compound	space group	case	method	result
SrSiO3	Pm-3m	La on Sr's site, in the growth that favours it most	r²SCAN with HSE06 band edges	energy of formation for net charge +1 with the electron chemical potential at the VBM -3.50 eV; energy of formation for net charge 0 with the electron chemical potential at the VBM 1.20 eV
BaRh$_2$Si$_9$	C2/c, no. 15	Ge substitutional on Si (GeSi), site 4e at 0 0.75 0.25, in the growth that favours it most	r²SCAN with HSE06 band edges	energy of formation for net charge 0 with the electron chemical potential at the VBM 0.31 eV